HSE06 gives a defect pair of a carbon-for-silicon substitution and a zirconium-for-silicon substitution in quartz (silica) in P3<sub>2</sub>21, trigonal (remark: shallow levels aren't counted) a q<sub>max</sub> (most positive stable charge) of 1 e.